Computed values

crystal & symmetry & case & functional & remark & result \\
\hline
La6PdAg5 & Cmmm & - & DFT (r2SCAN) & - & worst-axis resistivity scaling figure of merit ρ0 × λ 16.0 ×10⁻¹⁶ Ω m² \\
C16H20Cl2CuN4O10 & P-1, triclinic & - & r2SCAN+rVV10 & - & 45 component of the elastic stiffness tensor in Voigt notation 0.0 GPa; 46 component of the elastic stiffness tensor in Voigt notation 0.0 GPa; 56 component of the elastic stiffness tensor in Voigt notation 0.9 GPa \\
Sc4Zn & I4/mmm & - & DFT (r2SCAN) & - & G-modulus 37.3 GPa; Young's modulus E 93.4 GPa; transverse contraction ratio 0.25; mass per unit volume 3.59 g/cc; B 63.0 GPa; universal anisotropy 1.4 \\
R-3m B6O(10-11) with a Pnma GeSe(100) overlayer & - & - & r2SCAN+rVV10 & - & work of separation W_sep 1.90 J m⁻²; shortest interfacial contact distance 2.01 Å; interface dipole potential -1.58 eV \\
HfZrSn2S8 (100) & I-4m2, tetragonal & 8.3 Å film & PET-MAD-S 1.6 (machine-learned potential) & - & surface formation energy 0.3 J m⁻² \\
Sr2(PO4)I & P21/c, monoclinic & - & DFT (r2SCAN) & - & effective mass of electrons 0.42 m_e \\
Li2FeRh3O8 & R-3m, rhombohedral & - & r2SCAN+U & - & magnetic moment per atom 0.5 μB per atom \\
GdNi4B (10-11) & P6/mmm, hexagonal & terminated by a half-occupied layer of Gd, with Ni beneath & DFT (r2SCAN) & - & work function Φ 3.7 eV \\
Ruddlesden–Popper Ba3Sn2O7 & - & Ba_i & hybrid DFT (HSE06) & further charges may be stable & double donor level (2+/+) above Ev 3.47 eV; double donor level (2+/+) below Ec 0.07 eV; donor level (+/0) above Ev 3.52 eV; donor level (+/0) below Ec 0.02 eV \\
m-zirconia & - & nearest-neighbor F_i–F_i pair & DFT (r2SCAN) & F_i can rearrange into a lower defect & binding energy Eb for (F_i–F_i)²⁻ from F_i⁻ + F_i⁻ (energy cost of separating the pair) -0.07 eV \\
HgC10N2H8Br2 & Cmmm, orthorhombic & - & r2SCAN+rVV10 & - & effective mass of electrons 2.90 m_e \\
Au6Ga2Sb & C2/m, monoclinic & - & DFT (r2SCAN) & - & reflectance at a wavelength of 450 nm 71 %; reflectance at a wavelength of 550 nm 76 %; reflectance at a wavelength of 633 nm 78 %; reflectance at a wavelength of 650 nm 78 % \\
CaPt2ZnSi & P4/nmm, tetragonal & - & PET-OMat-S (machine-learned potential) & - & elastic constant C11 134.4 GPa; elastic constant C12 68.20 GPa; elastic constant C13 109.7 GPa; elastic constant C33 155.6 GPa; elastic constant C44 37.45 GPa \\
NaTiFeBiO6 & R3, rhombohedral & - & AM05 & - & mean density of states in a window of roughly ±0.4 eV centred on EF 0.386 states/eV per atom; spin polarisation of the electronic states near the Fermi level -75.15 %; maximum local spin moment 1.663 μ_B \\
ZrTi4Se8 & R-3m, rhombohedral & - & DFT (r2SCAN) & - & PDOS(EF) of zirconium 4d orbitals per eV per atom of Zr 0.37; PDOS(EF) of titanium 3d orbitals per eV per atom of Ti 1.24; PDOS(EF) of selenium 4p orbitals per eV per atom of Se 0.096 \\
Ag2ZnBr4 & I-42m, tetragonal & - & r2SCAN+rVV10 & - & G-modulus 2.7 GPa; Young's modulus E 7.8 GPa; transverse contraction ratio 0.42; mass per unit volume 4.90 g/cc; B 14.5 GPa; universal anisotropy 1.6 \\